Computed values

We ran PBEsol on cubic Ir-Mn compound IrMn7 (Fm-3m) and found that its conventional cell volume (Z = 4) is 349.2 Å³.
We ran r2SCAN on tetragonal La-Co-Sn compound La6Co13Sn (I4/mcm) and found that its volume of the conventional unit cell (80 atoms) is 1522 Å³.
We ran r2SCAN on RbAuTe (Pmma) and found that its unit cell volume (6 atoms) is 222.5 Å³.
We ran r2SCAN+rVV10 on monoclinic Bi3 Sc3 Si4 (P2/m) and found that its cell volume (80 atoms) is 1825 Å³ and its volume per atom is 22.81 Å³.
We ran MS0 on Bi2O2Se (I4/mmm) and found that its cell volume is 185.7 Å³ and its number of formula units Z is 2.
We ran AM05 on CoPt2Al4 (R-3m) and found that its unit cell volume (hexagonal axes, Z = 3) is 303.7 Å³.
We ran HSE12 on CaPdAg (Imma) and found that its unit cell volume (Z = 4) is 247.9 Å³ and its volume per atom is 20.66 Å³.
When Ni5Pd3Cu4Sn4 (Pmmm) is calculated with r2SCAN+rVV10, the volume of the unit cell is 219.9 Å³ and the number of formula units Z is 1.